Formula, Symmetry, System, Method, Remark, Result
SrMg₂(AsO₄)₂, No. 2, -, HSE06, -, optical permittivity ε_opt 2.80; index of refraction 1.67; birefringence Δn 0.030; normal-incidence reflectivity from ε∞ 0.064; high-frequency polarizability α∞ 15.0 Å³ per formula unit
Ba₃GaO₄F, No. 140, -, HSE06, -, optical permittivity ε_opt 3.47; index of refraction 1.86; birefringence Δn 0.008; normal-incidence reflectivity from ε∞ 0.091; high-frequency polarizability α∞ 16.5 Å³ per formula unit
La₂CuSbSe₄S, No. 62, -, r2SCAN, -, optical permittivity ε_opt 13.24
stibioclaudetite (SbAsO3), P21/c, -, r2SCAN and r2SCAN+rVV10, -, optical permittivity ε_opt 4.30; ionic dielectric constant ε_ion 5.14; index of refraction 2.07; birefringence Δn 0.137; normal-incidence reflectivity from ε∞ 0.122; high-frequency polarizability α∞ 9.92 Å³ per formula unit
K₂Te₂O₅, No. 14, -, r2SCAN, -, optical permittivity ε_opt 3.37; ionic dielectric constant ε_ion 9.68; index of refraction 1.84; birefringence Δn 0.158; normal-incidence reflectivity from ε∞ 0.087; high-frequency polarizability α∞ 17.1 Å³ per formula unit
Ag₂Si₂O₅, No. 60, -, HSE06, -, optical permittivity ε_opt 3.00; index of refraction 1.73; birefringence Δn 0.085; normal-incidence reflectivity from ε∞ 0.072; high-frequency polarizability α∞ 12.1 Å³ per formula unit
Ag₃CrO₄F, No. 215, -, r2SCAN, -, optical permittivity ε_opt 5.50; ionic dielectric constant ε_ion 5.28; index of refraction 2.35; birefringence Δn 0.000; normal-incidence reflectivity from ε∞ 0.162; high-frequency polarizability α∞ 18.3 Å³ per formula unit
Cu₃O₂F₂, No. 14, -, r2SCAN and HSE06, -, optical permittivity ε_opt 3.57; ionic dielectric constant ε_ion 3.68; index of refraction 1.89; birefringence Δn 0.065; normal-incidence reflectivity from ε∞ 0.095; high-frequency polarizability α∞ 8.78 Å³ per formula unit
orthorhombic KClO₄, -, on the r2SCAN+rVV10 structure, r2SCAN, -, optical permittivity ε_opt 2.25
melilite-type Na₂ZnV₂O₇, -, -, r2SCAN, has imaginary modes, optical permittivity ε_opt 3.06; index of refraction 1.75; birefringence Δn 0.160; normal-incidence reflectivity from ε∞ 0.074; high-frequency polarizability α∞ 16.8 Å³ per formula unit; maximum polar LO phonon wavenumber 995 cm^-1
NbOI₂, No. 5, -, HSE06, -, optical permittivity ε_opt 6.39; index of refraction 2.53; birefringence Δn 0.598; normal-incidence reflectivity from ε∞ 0.187; high-frequency polarizability α∞ 16.6 Å³ per formula unit
beta-CaCr₂O₄, -, -, HSE06, -, optical permittivity ε_opt 4.59; index of refraction 2.14; birefringence Δn 0.098; normal-incidence reflectivity from ε∞ 0.132; high-frequency polarizability α∞ 9.33 Å³ per formula unit